{"formula": "YRh2Al2", "sg": "I4/mmm", "xc": "MACE-MPA-0 (machine-learned potential)", "atomic volume [A^3/atom]": 18}
{"formula": "BaMg2In4Ga", "sg": "R-3m", "xc": "r2SCAN", "partial DOS of Ba 5d states at E_F per eV and Ba atom": 0.61, "partial DOS of In 5s states at E_F per eV and In atom": 0.11, "partial DOS of In 5p states at E_F per eV and In atom": 0.39, "partial DOS of Ga 4s states at E_F per eV and Ga atom": 0.11, "partial DOS of Ga 4p states at E_F per eV and Ga atom": 0.34}
{"formula": "orthorhombic MgZn2O3", "sg": "Imm2, No. 44", "case": "Cr_Mg defect", "xc": "r²SCAN with HSE06 band edges", "remark": "further charges may be stable", "ZPL energy for hole capture by the +1 charge state [eV]": 1.89, "Franck–Condon relaxation energy on hole trapping by the +1 charge state [eV]": 1.18, "avg. phonon energy (h⁺ capture at q = +1) [meV]": 65, "lower bound on the electron–phonon coupling strength (Huang–Rhys S) for hole capture at defect charge +1": 18.1, "ΔE_b (classical, nonradiative hole capture, q = +1) [eV]": 0.11, "emission peak energy for radiative hole capture in charge state +1 [eV]": 0.71}
{"formula": "monoclinic RbLaW2O8 (rubidium lanthanum tungstate)", "sg": "C2/m, No. 12", "case": "V_O defect, 4i, frac. coords. 0.49 0 0.65, growth conditions minimizing the defect's E_form", "xc": "r²SCAN with HSE06 band edges", "E_f(q = +2, E_F = E_VBM) [eV]": -4.64, "E_f(q = +1, E_F = E_VBM) [eV]": -1.61, "E_f(q = 0, E_F = E_VBM) [eV]": 1.72, "E_f(q = -1, E_F = E_VBM) [eV]": 6.26, "E_f(q = -2, E_F = E_VBM) [eV]": 10.93}
{"formula": "hexagonal LuCd2", "sg": "P6/mmm, No. 191", "xc": "r2SCAN", "nearest-neighbour spacing d(Cd–Cd) [Å]": 2.82, "first-neighbor distance r(Lu–Cd) [Å]": 3.28}
{"formula": "monoclinic GaNbO2", "sg": "P2_1, No. 4", "xc": "r2SCAN", "crystal density [g cm⁻³]": 5.60, "E_hull (compound itself excluded from the hull) [meV per atom]": 85, "cohesive energy [eV atom⁻¹]": 5.75, "density of states at the Fermi level [per eV per atom]": 0.14}
{"formula": "orthorhombic Ta7Mo", "sg": "Cmmm, No. 65", "xc": "r2SCAN", "11 component of the elastic stiffness tensor in Voigt notation [GPa]": 289, "12 component of the elastic stiffness tensor in Voigt notation [GPa]": 167, "13 component of the elastic stiffness tensor in Voigt notation [GPa]": 171, "22 component of the elastic stiffness tensor in Voigt notation [GPa]": 297, "23 component of the elastic stiffness tensor in Voigt notation [GPa]": 168, "33 component of the elastic stiffness tensor in Voigt notation [GPa]": 293}
{"formula": "monoclinic HfTi2Ni3PdAs4", "sg": "Pm, No. 6", "xc": "r2SCAN", "Hf 5d orbital occupancy per atom": 3.2, "centre of gravity of the occupied Hf 5d states with respect to the Fermi energy [eV]": -3.37, "Ti 3d orbital occupancy per atom": 2.9, "centre of gravity of the occupied Ti 3d states with respect to the Fermi energy [eV]": -2.33, "Ni 3d orbital occupancy per atom": 8.9, "centre of gravity of the occupied Ni 3d states with respect to the Fermi energy [eV]": -2.30}
{"formula": "monoclinic AcSiSe3", "sg": "P2_1/c, No. 14", "case": "(10-1) surface plane", "xc": "r²SCAN+rVV10", "surface energy [J m⁻²]": 0.6}
{"formula": "orthorhombic Cu3TeS4", "sg": "Pmn2_1, No. 31", "xc": "r2SCAN", "mean Bader atomic volume of copper [Å3]": 13.3, "mean Bader atomic volume of tellurium [Å3]": 25.3, "mean Bader atomic volume of sulfur [Å3]": 23.2}
{"formula": "Ta2B", "sg": "I4/mcm", "xc": "r2SCAN", "absorptive part of the interband relative permittivity at 3 eV": 18, "absorptive part of the interband relative permittivity at 5 eV": 10}
{"formula": "changoite (Na2Zn(SO4)2·4H2O)", "xc": "r2SCAN", "electron Fröhlich parameter α_e": 3.40, "E_b (electron polaron) [meV]": 190, "electron polaron effective mass [m0]": 1.1, "Fröhlich polaron coupling constant for holes": 18.3, "average energy of the polar longitudinal-optic modes [meV]": 53}
{"formula": "Si0.3125Ge0.6875/Si0.75Ge0.15625Sn0.09375 grown on Ge(001)", "xc": "HSE06 + SOC", "CBO (Si0.75Ge0.15625Sn0.09375 − Si0.3125Ge0.6875) [eV]": -0.284, "theoretical band gap of Si0.3125Ge0.6875 [eV]": 0.753}
{"formula": "orthorhombic Ca2Au3As", "sg": "Fmmm, No. 69", "xc": "r2SCAN", "unscreened plasma energy of the conduction electrons [eV]": 3.46, "minimum Drude plasma frequency over polarization directions [eV]": 1.32, "energy of the lowest plasmon mode [eV]": 11.88, "LSPR quality factor −ε′/ε″ (λ = 633 nm)": 0.07, "solar absorptance at zero transmittance [%]": 47, "visible light transmission (VLT) through a 10 nm film [%]": 32}
{"formula": "cubic AlNbO4 (aluminum orthoniobate)", "sg": "F-43m, No. 216", "case": "V_Al^{×} defect, 24-site supercell", "xc": "r2SCAN", "mean radial displacement of the defect's first coordination shell (positive outward) [Å]": -0.029, "displacement d_max of the most displaced host atom [Å]": 0.036}
{"formula": "Pd3In2As", "sg": "Cmcm", "xc": "r2SCAN", "CIELAB lightness": 80, "a* (CIELAB colour)": -1, "b* (CIELAB color)": 5, "CIELAB chroma C*": 5}
{"formula": "hexagonal Mg3Ag5Sn", "sg": "P6_3/mcm, No. 193", "xc": "r2SCAN", "plasma frequency [eV]": 5.77, "RMS Fermi velocity [×10⁵ m/s]": 9.58, "figure of merit ρ_0λ [×10⁻¹⁶ Ω m²]": 15.8, "ħω_p,min [eV]": 5.24, "maximum plasma frequency [eV]": 6.70, "resistivity × MFP along the best axis [×10⁻¹⁶ Ω m²]": 12.1}
{"formula": "tetragonal ordered Sr0.75Ca0.25Br2", "sg": "I4/mmm, No. 139", "xc": "evGW0@PBEsol", "theoretical VBM–CBM gap [eV]": 6.0}
{"formula": "trigonal SiC (carborundum)", "sg": "P3m1, No. 156", "experiment": "SiC (4H, P63mc): band gap 3.23 eV (approximate)", "xc": "HSE06", "theoretical VBM–CBM gap [eV]": 2.7}
{"formula": "C12H9I2N3Pb", "sg": "Cc", "case": "(20-1) surface, ending in H over H and C2HI, from the bulk band edges", "xc": "r²SCAN+rVV10", "CBM depth below vacuum [eV]": 3.6}
{"formula": "Ti6Ge", "sg": "Cmcm", "xc": "r2SCAN", "atomic volume [A^3/atom]": 17}
{"formula": "Hf2ZrS4Se2", "case": "2D sheet", "xc": "r2SCAN", "E_vac − E_VBM [eV]": 6.5}
{"formula": "rhombohedral ScWN3", "sg": "R3c, No. 161", "xc": "PBEsol", "CBM effective mass [m0]": 0.56}
{"formula": "YNiAl5", "sg": "P4/mmm", "xc": "r2SCAN", "real part of the dielectric constant at a wavelength of 633 nm": 6.6, "imaginary part of the dielectric function at 633 nm": 25}